Within r²SCAN with HSE06 band edges, a Li_Sr center in SrSi7N10 in Pc (at the chemical potential limit most favorable to the defect) (remark: further charges may be stable) is found to have a defect formation energy at mid-gap of 1.72 eV. Within r²SCAN with HSE06 band edges, a N_i center in SrSiN2 in P21/c (at the chemical potential limit most favorable to the defect) is found to have a defect formation energy at mid-gap of 3.69 eV. K vacancy in K2AuP in Cmcm (in the growth that favours it most) was studied in r²SCAN+rVV10 with HSE06 band edges (remark: further charges may be stable), where its defect formation energy at mid-gap equals 0.44 eV. Within r²SCAN with HSE06 band edges, a Si_Al center in Al6C3N2 in R-3m (growth environment most conducive to this defect, lattice site 6c (0, 0, 0.19)) (remark: further charges may be stable; Its formation energy is below zero at every Fermi level, so either the crystal takes up this defect in bulk, or a competing phase that would limit it isn't listed) is found to have a defect formation energy at mid-gap of -1.11 eV. Interstitial Bi in Bi2Pt2O7 in Fd-3m (in equilibrium with the phases into which the crystal would decompose) was studied in r²SCAN with HSE06 band edges (remark: further charges may be stable), where its defect formation energy at mid-gap equals 6.53 eV. A N_O center in Na2Sb4O7 in C2/c (8f position, fractional coordinates 0.21, 0.32, 0.04, synthesis conditions most favouring the defect) was studied in r²SCAN with HSE06 band edges (remark: further charges may be stable), where its defect formation energy at mid-gap equals 2.28 eV. Within r²SCAN with HSE06 band edges, a P_i center in ordered Ga0.5Al0.5P in R3m (at the chemical potential limit most favorable to the defect) is found to have a defect formation energy at mid-gap of 3.65 eV. Within r²SCAN with HSE06 band edges, a N_O center in SrAs2O6 in P-31m (at the chemical potential limit most favorable to the defect) is found to have a defect formation energy at mid-gap of 3.87 eV.